Computed values

We ran r2SCAN meta-GGA on InAlP₂(001) with a zirconium disilicide overlayer and found that its interface energy is -0.45 J/m². When diamond(100) with a Pt₃Sn overlayer is calculated with r2SCAN meta-GGA, the interface energy is 4.47 J/m². We ran r2SCAN meta-GGA on VIr on AlN(0001) and found that its interface energy is 2.11 J/m². We ran r2SCAN meta-GGA on gallium nitride (10-10) with a rhenium overlayer and found that its interface energy is 2.55 J/m².